Calculated properties

* rutile vanadium dioxide (space group P42/mnm, tetragonal), tungsten substitutional on vanadium, doped with 12.5% tungsten: DFT-r2SCAN near-Fermi-level density of states (DOS, window half-width ≈ 0.4 eV) 0.348 states/eV per atom, spin polarization P close to the Fermi level 99.39 %, total spin moment per cell 9.001 Bohr magnetons, largest single-site spin moment (m_max) 1.451 Bohr magnetons
* LaO12Ta4 (space group Im-3m, cubic), niobium substitutional on tantalum, 1 out of 8: DFT-PBEsol near-Fermi-level density of states (DOS, window half-width ≈ 0.4 eV) 0.388 states/eV per atom